Computed values

Task: estimate the r²SCAN result for SnMgLa₂N (P4/mmm, #123).
Answer: 5d-projected local density of states at the Fermi level per eV per lanthanum atom 0.70, 4f-projected local density of states at the Fermi level per eV per lanthanum atom 0.12, 5s-projected local density of states at the Fermi level per eV per tin atom 0.025, 5p-projected local density of states at the Fermi level per eV per tin atom 0.25 and 2p-projected local density of states at the Fermi level per eV per nitrogen atom 0.11

Task: estimate the r²SCAN result for IrNi₉Ta₂ (P-1, #2).
Answer: 5d-projected local density of states at the Fermi level per eV per tantalum atom 0.47, 3d-projected local density of states at the Fermi level per eV per nickel atom 0.76 and 5d-projected local density of states at the Fermi level per eV per iridium atom 0.92

Task: estimate the r²SCAN result for Sc4Ga3 (R-3).
Answer: 3d-projected local density of states at the Fermi level per eV per scandium atom 0.99, 4s-projected local density of states at the Fermi level per eV per gallium atom 0.017 and 4p-projected local density of states at the Fermi level per eV per gallium atom 0.26

Task: estimate the r²SCAN result for Al₅PtFe₄ (P4/mmm, #123).
Answer: 3d-projected local density of states at the Fermi level per eV per iron atom 0.80, 5d-projected local density of states at the Fermi level per eV per platinum atom 0.25 and 3p-projected local density of states at the Fermi level per eV per aluminum atom 0.13

Task: estimate the r²SCAN result for GaNiMo (Imma, #74).
Answer: 4d-projected local density of states at the Fermi level per eV per molybdenum atom 0.76, 3d-projected local density of states at the Fermi level per eV per nickel atom 0.68, 4s-projected local density of states at the Fermi level per eV per gallium atom 0.018 and 4p-projected local density of states at the Fermi level per eV per gallium atom 0.13

Q: What does r²SCAN give for Ba4Ag3Zn (Pmm2)?
A: The 5d-projected local density of states at the Fermi level per eV per barium atom is 1.04, the 4d-projected local density of states at the Fermi level per eV per silver atom is 0.028 and the 3d-projected local density of states at the Fermi level per eV per zinc atom is 0.005.

Q: What does r2SCAN+rVV10 give for ZrTi4Te8 (R-3m)?
A: The 4d-projected local density of states at the Fermi level per eV per zirconium atom is 0.67, the 3d-projected local density of states at the Fermi level per eV per titanium atom is 0.99, the 5s-projected local density of states at the Fermi level per eV per tellurium atom is 0.005 and the 5p-projected local density of states at the Fermi level per eV per tellurium atom is 0.10.

Q: What does r2SCAN+rVV10 give for Sr₈P₅Se (I-4, #82)?
A: The 4d-projected local density of states at the Fermi level per eV per strontium atom is 0.20, the 3p-projected local density of states at the Fermi level per eV per phosphorus atom is 1.26 and the 4p-projected local density of states at the Fermi level per eV per selenium atom is 0.10.

Task: estimate the r²SCAN result for PdRhTi₂ (P4/mmm, #123).
Answer: 3d-projected local density of states at the Fermi level per eV per titanium atom 1.16, 4d-projected local density of states at the Fermi level per eV per rhodium atom 0.26 and 4d-projected local density of states at the Fermi level per eV per palladium atom 0.19

Task: estimate the r²SCAN result for CrFeAs (F-43m).
Answer: 3d-projected local density of states at the Fermi level per eV per chromium atom 0.38, 3d-projected local density of states at the Fermi level per eV per iron atom 0.72, 4s-projected local density of states at the Fermi level per eV per arsenic atom 0.014 and 4p-projected local density of states at the Fermi level per eV per arsenic atom 0.12

Task: estimate the r²SCAN result for Sc6AgZn3 (P21/m).
Answer: 3d-projected local density of states at the Fermi level per eV per scandium atom 1.05, 4d-projected local density of states at the Fermi level per eV per silver atom 0.071 and 3d-projected local density of states at the Fermi level per eV per zinc atom 0.020

Q: What does r²SCAN give for Cu₅HfSc₄ (P4/mmm, #123)?
A: The 3d-projected local density of states at the Fermi level per eV per scandium atom is 0.78, the 5d-projected local density of states at the Fermi level per eV per hafnium atom is 1.16 and the 3d-projected local density of states at the Fermi level per eV per copper atom is 0.12.

Q: What does r²SCAN give for In₂ScY₄ (R-3m, #166)?
A: The 4d-projected local density of states at the Fermi level per eV per yttrium atom is 0.95, the 3d-projected local density of states at the Fermi level per eV per scandium atom is 1.14, the 5s-projected local density of states at the Fermi level per eV per indium atom is 0.006 and the 5p-projected local density of states at the Fermi level per eV per indium atom is 0.14.

Q: What does r²SCAN give for Cu₂LaAs₂O₄Te₂ (C2/m, #12)?
A: The 5d-projected local density of states at the Fermi level per eV per lanthanum atom is 0.006, the 4f-projected local density of states at the Fermi level per eV per lanthanum atom is 0.002, the 3d-projected local density of states at the Fermi level per eV per copper atom is 0.28, the 4s-projected local density of states at the Fermi level per eV per arsenic atom is 0.009, the 4p-projected local density of states at the Fermi level per eV per arsenic atom is 0.045 and the 2p-projected local density of states at the Fermi level per eV per oxygen atom is 0.015.

Q: What does r²SCAN give for Cu₉BaSi₄ (I4/mcm, #140)?
A: The 5d-projected local density of states at the Fermi level per eV per barium atom is 0.31, the 3d-projected local density of states at the Fermi level per eV per copper atom is 0.054 and the 3p-projected local density of states at the Fermi level per eV per silicon atom is 0.20.

Task: estimate the r²SCAN result for PtPdMg₃ (Cmcm, #63).
Answer: 4d-projected local density of states at the Fermi level per eV per palladium atom 0.16 and 5d-projected local density of states at the Fermi level per eV per platinum atom 0.20